Simulation summary

| crystal | space group | functional | result |
|---|---|---|---|
| PbNpF6 | Fm-3m, #225 | r²SCAN+U | EFG tensor eigenvalue V_zz for Pb 0.00 ×10²¹ V/m²; EFG tensor eigenvalue V_zz for Np 0.00 ×10²¹ V/m²; EFG tensor eigenvalue V_zz for F 5.88 ×10²¹ V/m²; η of the EFG at F 0.00 |
| CaCu4Al8 | I4/mmm, #139 | r2SCAN | EFG tensor eigenvalue V_zz for Ca 0.06 ×10²¹ V/m²; η of the EFG at Ca 0.00; Ca NQCC (absolute value) 0.059 MHz; highest zero-field quadrupole resonance frequency of the Ca nuclei 0.013 MHz; EFG tensor eigenvalue V_zz for Cu -1.97 ×10²¹ V/m²; η of the EFG at Cu 0.65 |
| NiPtZn6 | Fmmm, #69 | r2SCAN | EFG tensor eigenvalue V_zz for Ni -1.73 ×10²¹ V/m²; η of the EFG at Ni 0.61; Ni NQCC (absolute value) 6.79 MHz; highest zero-field quadrupole resonance frequency of the Ni nuclei 3.60 MHz |
| Sc3Ru2PdSn3 | P-62m, #189 | r2SCAN | EFG tensor eigenvalue V_zz for Sn 16.5 ×10²¹ V/m²; η of the EFG at Sn 0.76 |
| Ti5B2Sb | I4/mcm, #140 | r2SCAN | EFG tensor eigenvalue V_zz for B 0.47 ×10²¹ V/m²; η of the EFG at B 0.05; B NQCC (absolute value) 0.462 MHz; highest zero-field quadrupole resonance frequency of the B nuclei 0.231 MHz; EFG tensor eigenvalue V_zz for Sb 9.04 ×10²¹ V/m²; η of the EFG at Sb 0.00 |
| ZrVIr | Imma, #74 | r2SCAN | EFG tensor eigenvalue V_zz for Zr -2.06 ×10²¹ V/m²; η of the EFG at Zr 0.69; Zr NQCC (absolute value) 8.75 MHz; highest zero-field quadrupole resonance frequency of the Zr nuclei 2.44 MHz; EFG tensor eigenvalue V_zz for V -2.86 ×10²¹ V/m² |
| Ac3MnRe2N8 | P-3m1, #164 | r2SCAN | EFG tensor eigenvalue V_zz for Mn -1.62 ×10²¹ V/m²; η of the EFG at Mn 0.00; Mn NQCC (absolute value) 12.9 MHz; highest zero-field quadrupole resonance frequency of the Mn nuclei 3.87 MHz; EFG tensor eigenvalue V_zz for Re -20.1 ×10²¹ V/m²; η of the EFG at Re 0.00 |
| Ca3La2Ir2 | C2/m, #12 | r2SCAN | EFG tensor eigenvalue V_zz for La -3.19 ×10²¹ V/m²; La NQCC (absolute value) 15.9 MHz; highest zero-field quadrupole resonance frequency of the La nuclei 3.36 MHz |
| CaPuO2I | P2_1/m, #11 | r²SCAN+U | EFG tensor eigenvalue V_zz for Ca 4.98 ×10²¹ V/m²; η of the EFG at Ca 0.33; Ca NQCC (absolute value) 4.92 MHz; highest zero-field quadrupole resonance frequency of the Ca nuclei 1.04 MHz; EFG tensor eigenvalue V_zz for I -6.56 ×10²¹ V/m²; η of the EFG at I 0.18 |
| Mg5Pd6As | Cmmm, #65 | r2SCAN | EFG tensor eigenvalue V_zz for As 1.62 ×10²¹ V/m²; η of the EFG at As 0.38; As NQCC (absolute value) 12.2 MHz; highest zero-field quadrupole resonance frequency of the As nuclei 6.22 MHz |
| Na2CuAlAs2 | Ibam | r2SCAN | EFG tensor eigenvalue V_zz for As -2.66 ×10²¹ V/m²; η of the EFG at As 0.34; As NQCC (absolute value) 20.0 MHz; highest zero-field quadrupole resonance frequency of the As nuclei 10.2 MHz |
| Sr4MgAu | P2_1/m, #11 | r2SCAN | EFG tensor eigenvalue V_zz for Mg -0.75 ×10²¹ V/m²; Mg NQCC (absolute value) 3.62 MHz; highest zero-field quadrupole resonance frequency of the Mg nuclei 1.07 MHz |
| Y6Ag5In | Cmmm, #65 | r2SCAN | EFG tensor eigenvalue V_zz for In -2.69 ×10²¹ V/m²; η of the EFG at In 0.37; In NQCC (absolute value) 50.2 MHz; highest zero-field quadrupole resonance frequency of the In nuclei 8.28 MHz |
| Sr2IrZn | Amm2, #38 | r2SCAN | EFG tensor eigenvalue V_zz for Zn -8.25 ×10²¹ V/m²; η of the EFG at Zn 0.36; Zn NQCC (absolute value) 24.3 MHz; highest zero-field quadrupole resonance frequency of the Zn nuclei 7.13 MHz |
| CdMnSe2 | P3m1 | r²SCAN+rVV10 | EFG tensor eigenvalue V_zz for Cd -0.23 ×10²¹ V/m²; η of the EFG at Cd 0.48; EFG tensor eigenvalue V_zz for Mn -0.26 ×10²¹ V/m²; η of the EFG at Mn 0.23; Mn NQCC (absolute value) 2.11 MHz; highest zero-field quadrupole resonance frequency of the Mn nuclei 0.627 MHz |
| LaFeRuP2 | I-4m2, #119 | r2SCAN | EFG tensor eigenvalue V_zz for Ru 4.61 ×10²¹ V/m²; η of the EFG at Ru 0.04; Ru NQCC (absolute value) 51.3 MHz; highest zero-field quadrupole resonance frequency of the Ru nuclei 15.4 MHz; EFG tensor eigenvalue V_zz for P 1.02 ×10²¹ V/m²; η of the EFG at P 0.04 |
| LiTl2InF6 | Fm-3m, #225 | r2SCAN | EFG tensor eigenvalue V_zz for Li 0.00 ×10²¹ V/m²; EFG tensor eigenvalue V_zz for Tl 0.00 ×10²¹ V/m²; EFG tensor eigenvalue V_zz for In 0.00 ×10²¹ V/m²; EFG tensor eigenvalue V_zz for F 7.39 ×10²¹ V/m²; η of the EFG at F 0.00 |
| C2H7GdO8S | P-1 | r²SCAN+rVV10 | EFG tensor eigenvalue V_zz for Gd 5.53 ×10²¹ V/m²; η of the EFG at Gd 0.48; Gd NQCC (absolute value) 170 MHz; highest zero-field quadrupole resonance frequency of the Gd nuclei 88.0 MHz; EFG tensor eigenvalue V_zz for S -1.02 ×10²¹ V/m²; η of the EFG at S 0.91 |
| BaGdAuSe2S | Cmcm, #63 | r²SCAN+rVV10 | EFG tensor eigenvalue V_zz for Ba -0.37 ×10²¹ V/m²; Ba NQCC (absolute value) 2.13 MHz; highest zero-field quadrupole resonance frequency of the Ba nuclei 1.15 MHz; EFG tensor eigenvalue V_zz for Gd 4.84 ×10²¹ V/m²; η of the EFG at Gd 0.74 |
| ZrNb2Ru3 | Cmmm, #65 | r2SCAN | EFG tensor eigenvalue V_zz for Zr -1.08 ×10²¹ V/m²; η of the EFG at Zr 0.88; Zr NQCC (absolute value) 4.58 MHz; highest zero-field quadrupole resonance frequency of the Zr nuclei 1.24 MHz; EFG tensor eigenvalue V_zz for Nb -0.33 ×10²¹ V/m²; η of the EFG at Nb 0.55 |
| ScFeNiGe2 | I-4m2, #119 | r2SCAN | EFG tensor eigenvalue V_zz for Sc -0.58 ×10²¹ V/m²; η of the EFG at Sc 0.31; Sc NQCC (absolute value) 3.08 MHz; highest zero-field quadrupole resonance frequency of the Sc nuclei 0.653 MHz; EFG tensor eigenvalue V_zz for Fe -2.94 ×10²¹ V/m²; η of the EFG at Fe 0.19 |
| finnemanite (Pb5As3O9Cl) | - | r2SCAN | EFG tensor eigenvalue V_zz for As -26.8 ×10²¹ V/m²; η of the EFG at As 0.36; As NQCC (absolute value) 202 MHz; highest zero-field quadrupole resonance frequency of the As nuclei 103 MHz; EFG tensor eigenvalue V_zz for Cl -0.84 ×10²¹ V/m²; η of the EFG at Cl 0.00 |
| C6H12CaO12Zn | C2/c, #15 | r²SCAN+rVV10 | EFG tensor eigenvalue V_zz for Ca -1.89 ×10²¹ V/m²; η of the EFG at Ca 0.39; Ca NQCC (absolute value) 1.87 MHz; highest zero-field quadrupole resonance frequency of the Ca nuclei 0.394 MHz; EFG tensor eigenvalue V_zz for Zn -2.57 ×10²¹ V/m²; η of the EFG at Zn 0.16 |
| Ti6Nb5Pd | Immm | r2SCAN | EFG tensor eigenvalue V_zz for Pd -0.42 ×10²¹ V/m²; η of the EFG at Pd 0.50; Pd NQCC (absolute value) 6.65 MHz; highest zero-field quadrupole resonance frequency of the Pd nuclei 1.91 MHz |
| RbMgScF6 | Imma | r2SCAN | EFG tensor eigenvalue V_zz for Rb -2.23 ×10²¹ V/m²; η of the EFG at Rb 0.50; Rb NQCC (absolute value) 7.19 MHz; highest zero-field quadrupole resonance frequency of the Rb nuclei 3.74 MHz; EFG tensor eigenvalue V_zz for Mg -1.57 ×10²¹ V/m²; η of the EFG at Mg 0.07 |
| Y2ScPdO | P4/mmm, #123 | r2SCAN | EFG tensor eigenvalue V_zz for Y -0.39 ×10²¹ V/m²; η of the EFG at Y 0.69; EFG tensor eigenvalue V_zz for Sc -6.12 ×10²¹ V/m²; η of the EFG at Sc 0.00; Sc NQCC (absolute value) 32.6 MHz; highest zero-field quadrupole resonance frequency of the Sc nuclei 6.98 MHz |
| η-Ti4Ni2N | - | r2SCAN | EFG tensor eigenvalue V_zz for Ni 0.88 ×10²¹ V/m²; η of the EFG at Ni 0.00; Ni NQCC (absolute value) 3.47 MHz; highest zero-field quadrupole resonance frequency of the Ni nuclei 1.73 MHz; EFG tensor eigenvalue V_zz for N 0.33 ×10²¹ V/m²; η of the EFG at N 0.00 |
| ScZr2Sn | Cmcm | r2SCAN | EFG tensor eigenvalue V_zz for Sc -2.21 ×10²¹ V/m²; η of the EFG at Sc 0.03; Sc NQCC (absolute value) 11.8 MHz; highest zero-field quadrupole resonance frequency of the Sc nuclei 2.52 MHz; EFG tensor eigenvalue V_zz for Sn -4.47 ×10²¹ V/m²; η of the EFG at Sn 0.17 |
| ZrW3Fe8 | P3m1, #156 | r2SCAN | EFG tensor eigenvalue V_zz for Zr 0.17 ×10²¹ V/m²; η of the EFG at Zr 0.00; Zr NQCC (absolute value) 0.723 MHz; highest zero-field quadrupole resonance frequency of the Zr nuclei 0.217 MHz |
| Sr2MnPt3Ge4 | P-4m2, #115 | r2SCAN | EFG tensor eigenvalue V_zz for Sr 1.80 ×10²¹ V/m²; η of the EFG at Sr 0.37; Sr NQCC (absolute value) 13.3 MHz; highest zero-field quadrupole resonance frequency of the Sr nuclei 2.19 MHz; EFG tensor eigenvalue V_zz for Mn 1.71 ×10²¹ V/m²; η of the EFG at Mn 0.00 |
| FeNi2GaN | P4/mmm, #123 | r2SCAN | EFG tensor eigenvalue V_zz for Fe -4.32 ×10²¹ V/m²; η of the EFG at Fe 0.00; EFG tensor eigenvalue V_zz for Ni 2.31 ×10²¹ V/m²; η of the EFG at Ni 0.72; Ni NQCC (absolute value) 9.04 MHz; highest zero-field quadrupole resonance frequency of the Ni nuclei 4.89 MHz |
| Y2Ir4CuGe3 | P-4m2, #115 | r2SCAN | EFG tensor eigenvalue V_zz for Y 2.27 ×10²¹ V/m²; η of the EFG at Y 0.06; EFG tensor eigenvalue V_zz for Cu -1.54 ×10²¹ V/m²; η of the EFG at Cu 0.00; Cu NQCC (absolute value) 8.20 MHz; highest zero-field quadrupole resonance frequency of the Cu nuclei 4.10 MHz |